Calculations on CaLaMgTaO6 (space group Pc) with HSE06 yield a unit-cell volume (20 atoms) of 246.4 Å³ and a volume per atom of 12.32 Å³.
With r2SCAN, we obtain for TaVW (space group Imma) a unit-cell volume (Z = 4) of 193.0 Å³.
Calculations on YTaSb (space group P4/nmm) with optB88-vdW yield a unit-cell volume (Z = 2) of 139.4 Å³.
With r2SCAN, we obtain for Pr2AlRhO6 (space group R-3) a unit-cell volume (hexagonal axes, 30 atoms) of 345.0 Å³.
Calculations on BaC2 (space group C2/c) with r2SCAN yield a unit-cell volume (Z = 4) of 279.3 Å³.
With PET-MAD-S 1.6 (machine-learned potential), we obtain for Cd2OS (space group Cmc21) a unit-cell volume (Z = 4) of 303.4 Å³.
Calculations on V5B3C (space group Cmcm) with r2SCAN yield a unit-cell volume of 346.7 Å³, a number of atoms in the cell of 36 and a volume per atom of 9.630 Å³.
With PW91, we obtain for YTe (space group P63/mmc) a unit-cell volume (Z = 2) of 118.1 Å³.
With r2SCAN, we obtain for PdAuS2 (space group R-3m) a unit-cell volume (hexagonal axes) of 241.2 Å³ and a number of atoms in the cell of 12.
With r²SCANh, we obtain for SrGa2As2O (space group P63mc) a unit-cell volume (12 atoms) of 255.6 Å³ and a volume per atom of 21.30 Å³.
With r2SCAN, we obtain for Y3MnN (space group Pm-3m) a unit-cell volume of 112.4 Å³ and a number of formula units Z of 1.
With PBE, we obtain for TaNbN (space group P3m1) a unit-cell volume (3 atoms) of 41.02 Å³.
With r2SCAN, we obtain for Sr3Ce2PuN6 (space group C2/m) a unit-cell volume of 406.6 Å³ and a number of formula units Z of 2.
With PBEsol, we obtain for LaMnRuP2 (space group F222) a unit-cell volume (Z = 12) of 967.3 Å³.
With PBEsol, we obtain for tetragonal KN3 (space group I4/mcm) a unit-cell volume (16 atoms) of 259.1 Å³.
With PW91, we obtain for In2GaAlN4 (space group I-4) a unit-cell volume of 217.6 Å³ and a number of atoms in the cell of 16.
Calculations on Sb4S3 (space group R-3m) with r²SCAN+D4 yield a unit-cell volume (hexagonal axes) of 559.9 Å³ and a number of formula units Z of 3.
Calculations on Zr2CoNiSb2 (space group P-4m2) with r2SCAN yield a unit-cell volume of 112.9 Å³ and a number of formula units Z of 1.
With PBEsol, we obtain for wurtzite BeTe (space group P63mc) a unit-cell volume of 88.35 Å³ and a number of atoms in the cell of 4.
With PBEsol, we obtain for Pb3Be3S2Se4 (space group Cm) a unit-cell volume of 582.4 Å³ and a number of atoms in the cell of 24.
With PBE, we obtain for NdCoB2 (space group Pmn21) a unit-cell volume of 101.6 Å³ and a number of atoms in the cell of 8.
Calculations on CoIr (space group Pnma) with r2SCAN yield a unit-cell volume of 101.1 Å³ and a number of formula units Z of 4.
With r2SCAN, we obtain for CsCdSb (space group P4/nmm) a unit-cell volume of 222.9 Å³, a number of formula units Z of 2 and a volume per atom of 37.15 Å³.
Calculations on Mn4FeIr (space group P4mm) with r2SCAN yield a unit-cell volume (Z = 1) of 83.88 Å³ and a volume per atom of 13.98 Å³.
With r2SCAN, we obtain for CaLuCuS3 (space group Cmcm) a unit-cell volume of 479.4 Å³, a number of formula units Z of 4 and a volume per atom of 19.97 Å³.
Calculations on BaY2Si3O10 (space group P21/m) with r2SCAN yield a unit-cell volume (32 atoms) of 434.9 Å³.
Calculations on Sc2TeS (space group R-3m) with r2SCAN yield a unit-cell volume (hexagonal axes) of 255.4 Å³, a number of formula units Z of 3 and a volume per atom of 21.28 Å³.
With r2SCAN, we obtain for Na5Li3Nb8O24 (space group R3) a unit-cell volume (hexagonal axes) of 1391 Å³ and a number of formula units Z of 3.
With PBE+D3(BJ), we obtain for In4Ga2Al2Sb3As5 (space group Amm2) a unit-cell volume of 904.6 Å³ and a number of formula units Z of 2.
Calculations on BaCu2SiSe4 (space group I222) with r²SCAN+rVV10 yield a unit-cell volume (16 atoms) of 396.6 Å³ and a volume per atom of 24.79 Å³.
Calculations on SrRhAs (space group P213) with r2SCAN yield a unit-cell volume (12 atoms) of 278.5 Å³.
Calculations on Ir2Hg5 (space group C2/m) with HSE06 yield a unit-cell volume (14 atoms) of 312.1 Å³.